First-principles data

When CsPb2I5 in Cmmm is calculated with r2SCAN+rVV10, the volume of the conventional unit cell (16 atoms) is 740.3 Å³. When Ir4Al3Sn3 in P2/m is calculated with GGA-PBEsol, the unit cell volume is 174.1 Å³ and the number of atoms in the cell is 10.